Calculated properties

FeCsF6 (R-3) | WC | cell volume (hexagonal axes, 24 atoms) 398.6 Å³